DFT results

Q: What does PBE give for Cs3NaSn4 (Cmcm)?
A: The unit cell volume is 1612 Å³, the number of atoms in the cell is 32 and the volume per atom is 50.39 Å³.

Task: estimate the PBEsol result for Mg5CoS6 (C2/m).
Answer: unit cell volume (Z = 2) 402.6 Å³

Task: estimate the rVV10 result for Ga2B4N5As (Cm).
Answer: unit cell volume 322.5 Å³ and number of atoms in the cell 24

Task: estimate the PBE result for cubic LaAlO3 (Pm-3m).
Answer: unit cell volume 55.34 Å³ and number of atoms in the cell 5

Task: estimate the SevenNet-l3i5 (machine-learned potential) result for GaIn5As3Sb3 (Pmm2).
Answer: unit cell volume (12 atoms) 381.4 Å³ and volume per atom 31.79 Å³

Task: estimate the vdW-DF-cx result for AuGaBi2 (P4/mmm).
Answer: unit cell volume 96.93 Å³, number of atoms in the cell 4 and volume per atom 24.23 Å³

Q: What does MACE-MPA-0 (machine-learned potential) give for GaScN2 (P3m1)?
A: The unit cell volume (8 atoms) is 104.6 Å³ and the volume per atom is 13.08 Å³.

Q: What does WC give for Cu2GaZn3 (P-4m2)?
A: The unit cell volume (6 atoms) is 92.04 Å³ and the volume per atom is 15.34 Å³.

Task: estimate the PBEsol result for Ta3Pd (Cmcm).
Answer: unit cell volume (16 atoms) 269.6 Å³ and volume per atom 16.85 Å³

Q: What does r²SCAN give for La3AlO (Pm-3m)?
A: The unit cell volume is 127.6 Å³, the number of formula units Z is 1 and the volume per atom is 25.52 Å³.

Task: estimate the HSE06+D3 result for GaAlSe2 (R3m).
Answer: unit cell volume (hexagonal axes) 284.9 Å³ and number of formula units Z 3

Task: estimate the r²SCAN result for Mn4GaSe8 (F-43m).
Answer: unit cell volume (52 atoms) 1151 Å³

Q: What does PBEsol give for Cd2Pb2SSe3 (P3m1)?
A: The unit cell volume is 251.8 Å³ and the number of atoms in the cell is 8.

Q: What does LDA give for Pb3CdSTe3 (R3m)?
A: The unit cell volume (hexagonal axes, Z = 3) is 686.8 Å³.

Q: What does PBEsol give for TaSbO5 (I4mm)?
A: The unit cell volume (Z = 2) is 259.7 Å³ and the volume per atom is 18.55 Å³.

Q: What does r2SCAN+rVV10 give for CrP2Se6 (R3)?
A: The unit cell volume (hexagonal axes, Z = 3) is 655.3 Å³.

Task: estimate the HSE06 result for CaGa4O7 (C2/c).
Answer: unit cell volume 653.3 Å³, number of formula units Z 4 and volume per atom 13.61 Å³

Q: What does RPBE+D3 give for carborundum (P63/mmc)?
A: The unit cell volume (4 atoms) is 33.90 Å³.

Task: estimate the HSE06 result for Cs3TlCu4Ge4Se12 (P4cc).
Answer: unit cell volume 1517 Å³ and number of formula units Z 2

Task: estimate the PBE result for CsRhPb4 (P4/nbm).
Answer: unit cell volume (12 atoms) 427.8 Å³

Task: estimate the r2SCAN+rVV10 result for In2SbTe (P4/mmm).
Answer: unit cell volume 114.0 Å³ and number of formula units Z 1

Q: What does rev-vdW-DF2 give for Ba2SrCa (F-43m)?
A: The unit cell volume is 839.9 Å³ and the number of atoms in the cell is 16.

Task: estimate the PBEsol0 result for Al7As4Sb3 (R3).
Answer: unit cell volume (hexagonal axes, Z = 3) 1046 Å³

Q: What does r²SCAN give for sodium hexafluoroarsenate(V) (R3)?
A: The unit cell volume (hexagonal axes) is 363.1 Å³ and the number of atoms in the cell is 24.

Task: estimate the r2SCAN+rVV10 result for AgInOCl2 (Pmmn).
Answer: unit cell volume 400.8 Å³, number of formula units Z 4 and volume per atom 20.04 Å³

Task: estimate the r2SCAN+rVV10 result for beta-MoB (Cmcm).
Answer: unit cell volume 82.00 Å³ and number of atoms in the cell 8

Task: estimate the MACE-MPA-0 (machine-learned potential) result for SrCuOS (Pmmm).
Answer: unit cell volume (4 atoms) 74.00 Å³

Q: What does MACE-MPA-0 (machine-learned potential) give for MgCu5 (R32)?
A: The unit cell volume (hexagonal axes, Z = 3) is 232.5 Å³.

Q: What does r²SCAN give for Cu2Al3 (I4/mmm)?
A: The unit cell volume (10 atoms) is 137.5 Å³.

Task: estimate the MACE-MPA-0 (machine-learned potential) result for CrMnTe2 (Imm2).
Answer: unit cell volume 374.1 Å³ and number of atoms in the cell 16

Task: estimate the PBE result for tetragonal thallium indium telluride (I4/mcm).
Answer: unit cell volume (Z = 4) 555.0 Å³

Task: estimate the r²SCAN result for FeCo4Ir7 (P2/m).
Answer: unit cell volume (Z = 1) 156.5 Å³ and volume per atom 13.04 Å³